First-principles data

At the r2SCAN+rVV10, harmonic level, YCo2Si2 (I4/mmm) (element: Y) shows an upper bound over lower bound of the lowest forbidden phonon frequency range (DFT-r2SCAN, 1 if there is none) of 1.35, a zero-point energy (r2SCAN) of 50.0 meV per atom, a phonon entropy at 298 K calculated with r2SCAN of 113.0 J/(mol K), a r2SCAN Y-projected mean phonon frequency ⟨ω⟩ of 158 cm^-1, an Y-sublattice mean force constant at the r2SCAN level of 140 N/m and a single-axis r.m.s. atomic displacement √⟨u²⟩ of Y at T = 0 K (r2SCAN meta-GGA) of 0.0356 Å.
At the GGA-PBEsol level, cubic CaAuBi shows a frequency of the lowest Γ-point optical mode (negative values denote imaginary frequencies) of 92.66 cm^-1, an isotropically averaged linear thermal expansion coefficient (TEC) at 300 K of 15.69 10⁻⁶/K, a heat-capacity-weighted average of the mode Grüneisen parameters at 300 K of 1.852, a Cp at 300 K of 74.94 J/(mol K) and an entropy at 298.15 K of 134.58 J/(mol K).
At the PET-OMAD-S (machine-learned potential) level, Ba2Mg4Bi3As (Cm) shows an isotropically averaged linear thermal expansion coefficient (TEC) at 300 K of 15.67 10⁻⁶/K, a heat-capacity-weighted average of the mode Grüneisen parameters at 300 K of 1.321, a Cp at 300 K of 244.4 J/(mol K) and an entropy at 298.15 K of 420.5 J/(mol K).
At the PET-OMAD, harmonic, at constant volume, on a structure that the potential relaxed and DFT didn't level, Na2CuAu3 (R-3m) shows a harmonic heat capacity at 298 K by a learned potential of 144.6 J/(mol K).
At the PBEsol, quasi-harmonic to first order, at constant pressure, with the electrons' part, if any level, Zr5CuBi3 (P63/mcm) shows a PBEsol specific heat at constant pressure at 300 K of 223.2 J/(mol K).
According to harmonic phonons (r2SCAN+U, with PBEsol+U's Born charges), LiVPO4 (P4122) has a first phononic bandgap edge ratio f_upper/f_lower from r2SCAN+U (1 when there is no gap) of 1.04, a zero-point vibrational energy (ZPVE) calculated with r2SCAN+U of 89.2 meV per atom, a r2SCAN+U vibrational entropy S_vib at 298 K of 95.2 J/(mol K) and a r2SCAN+U harmonic constant-volume heat capacity at 298 K of 115.5 J/(mol K).
At the PET-OMAD, quasi-harmonic to first order, at constant pressure (on a structure that the potential relaxed and DFT didn't) level, dolomite-type SrSn(BO3)2 shows a heat capacity at constant pressure at 300 K by a learned potential of 164 J/(mol K).
At the PBEsol, harmonic level, CsPaSe3 (Pm-3m) (element: Cs) shows an upper bound over lower bound of the lowest phononic bandgap from DFT-PBEsol (taken as 1 without a gap) of 1.04, a PBEsol zero-point energy of 17.9 meV per atom, a harmonic lattice entropy at 298 K from PBEsol phonons of 245.0 J/(mol K), an ω_tilt of the octahedra (PBEsol, negative if imaginary) of 27 cm^-1, a mean vibration frequency ⟨ω⟩ of cesium atoms with the PBEsol functional of 49 cm^-1 and an average force constant of the Cs atoms from DFT-PBEsol of 20 N/m.
At the GGA-PBEsol level, delafossite copper(I) aluminate (CuAlO2) (R-3m) shows a frequency of the lowest Γ-point optical mode (negative values denote imaginary frequencies) of 153.4 cm^-1, an isotropically averaged linear thermal expansion coefficient (TEC) at 300 K of 6.627 10⁻⁶/K, a linear thermal expansion coefficient perpendicular to the c axis at 300 K of 9.179 10⁻⁶/K, an αc at 300 K of 1.522 10⁻⁶/K, a heat-capacity-weighted average of the mode Grüneisen parameters at 300 K of 1.174 and a Cp at 300 K of 71.28 J/(mol K). Measurements on it find a linear thermal expansion coefficient of 11.2 10⁻⁶/K (delafossite, along a, 298 to 1273 K) and a linear thermal expansion coefficient of 4.1 10⁻⁶/K (delafossite, along c, 298 to 1273 K).
At the GGA-PBEsol level, TaW2 (I4/mmm) shows a frequency of the lowest Γ-point optical mode (negative values denote imaginary frequencies) of 162.6 cm^-1, an isotropically averaged linear thermal expansion coefficient (TEC) at 300 K of 4.717 10⁻⁶/K, a heat-capacity-weighted average of the mode Grüneisen parameters at 300 K of 1.645, a Cp at 300 K of 72.42 J/(mol K) and an entropy at 298.15 K of 99.06 J/(mol K).
At the PET-MAD, harmonic, at constant volume, on a structure that the potential relaxed and DFT didn't level, Hf9Re3PtSi (P63/mmc) (element: Si) shows a harmonic heat capacity at 298 K by a learned potential of 335 J/(mol K).
At the PBEsol+DMFT at 600 K with a fixed double counting level, Ti5SiBi2 (I4/mcm) (double counting: fixed, kelvin: 600) shows a magnetic-ion contribution to the states at the poorer edge of the DMFT gap (0 if there is no gap or a wide band sets it) of 0.0 % and an electronic heat capacity coefficient by DMFT of 21.6 mJ/(mol K²).